{"compound": "NaBiSSe", "space_group": "R3m, rhombohedral", "method": "SCAN+rVV10", "remark": "doubtful", "hole mass (harmonic mean over directions) [m_e]": 1.259}
{"compound": "nickel monoboride on aluminum nitride (0001)", "method": "r²SCAN", "interface energy [J/m²]": 1.93}
{"compound": "tungsten on InGaAs2(001)", "method": "r²SCAN", "interface energy [J/m²]": 2.02}
{"compound": "ZrScPd4Zn6", "space_group": "I4mm", "method": "HSE", "density of states within about 0.4 eV of the Fermi level [states/eV per atom]": 0.378}